We ran r2SCAN meta-GGA on HfGe2 (space group Cmcm) and found that its B0 is 121 GPa.
We ran r2SCAN meta-GGA on 15R-ZnS (600 K) and found that its upper cut-off frequency enclosing 50% of the integrated spectral thermal conductivity κ(ω) is 50 cm^-1 and its upper cut-off frequency enclosing 90% of the integrated spectral thermal conductivity κ(ω) is 105 cm^-1.
When IrTi5O12 (space group #65) is calculated with r2SCAN+U, the atomic volume is 11 A^3/atom.
We ran r2SCAN meta-GGA on the (031) surface of ZrVW (space group Imma) and found that its surface energy σ is 2.6 J/m2.